Simulation summary

Calculations on Cu₂MgS₂ (P3̄m1) with DFT-HSE06 yield a calculated Eg^dir of 2.17 eV, a ρ_calc of 4.56 g cm⁻³ and a formation energy with respect to competing phases of 34 meV/atom.